r²SCAN run on SnTi2Zn2O7 in Cmcm finished: E_hull = 112 meV per atom, cohesive energy per atom = 5.30 eV/atom, mass density = 4.65 g cm⁻³, ΔH_f (incl. SOC) = -2.339 eV/atom
r²SCAN run on MgB9N in R-3m finished: % change in a per 1% change in cell volume = 0.30, relative change in cell parameter c (%) for a relative volume change of 1% = 0.40
HSE run on FeYF6 in Fm-3m finished: high-frequency dielectric constant ε_∞ = 2.04, RI = 1.43, birefringence = 0.000, sub-gap reflectivity R = 0.031, high-frequency polarizability α_∞ = 8.54 Å³ per formula unit
r2SCAN+rVV10 run on Nb4TaC4 in C2/m finished: shear modulus μ = 168 GPa, E = 416 GPa
HSE run on ordered In0.75Ga0.25P0.5As0.5 in Amm2 finished: softest optical mode frequency at q = 0 (negative if unstable) = 49.07 cm-1
r²SCAN run on Ga5Ir in I4/mcm finished: average interband ε₂ between 800 and 2500 nm = 26
HSE run on 8H-SiC in P63mc, As on Si's site, site 2b at 1/3 2/3 0.38 (remark: further charges may be stable) finished: (+1/0) thermodynamic transition level above the valence band edge = 2.60 eV, (+1/0) thermodynamic transition level below the conduction band edge = 0.05 eV [measured: SiC (4H, P63mc): defect level below the conduction band 67 meV (for As, donor, hexagonal site, Hall effect), defect level below the conduction band 127 meV (for As, donor, cubic site)]
r²SCAN run on niobium diarsenide (NbAs2) in C2/m finished: L* = 75, a* coordinate in CIELAB color space = 1, yellowness (b*) = -1, metric chroma C*_ab = 1
r²SCAN run on AlGa2N3 in I-4m2, -1.5% biaxial strain in the (110) plane finished: V/N = 10.9 Å³/atom
r2SCAN+rVV10 shifted to the HSE06 gap run on Tb2PmNa3Te6 in C2/m finished: refractive index at 589 nm normal to the ab plane = 2.77, index of refraction for b-polarized light (589 nm) = 3.10, refractive index n_a at 589 nm = 3.10
r2SCAN+rVV10 with HSE06 band edges run on tin disulfide (0001) [P-3m1]/SnF3(100) [Fm-3m] heterostructure, fit 2 finished: barrier height for holes going from SnS2 to SnF3 = 0.781 eV, barrier height for electrons going from SnF3 to SnS2 = -0.907 eV
r²SCAN run on Ca2NI in P63/mmc finished: shear modulus μ = 36.0 GPa, E = 88.8 GPa, Poisson's ratio (μ) = 0.23, mass density = 4.03 g cm⁻³, bulk modulus = 55.0 GPa, A_U = 0.18
r²SCAN run on Ga2CuSeS3 in P1 finished: μ_Cu = 0.31 Bohr magnetons, μ_Se = 0.15 Bohr magnetons
r2SCAN+U and HSE06 run on WYCa2O6 in P2_1/c finished: highest infrared-active longitudinal optical mode frequency = 740 cm-1
MS-PBEl run on RuTa5 in Cmmm finished: near-Fermi-level density of states (DOS, window half-width ≈ 0.2 eV) = 0.779 states/eV per atom
GGA-PBEsol run on CsB3S5 in P1 finished: average electron effective mass = 1.05 m_0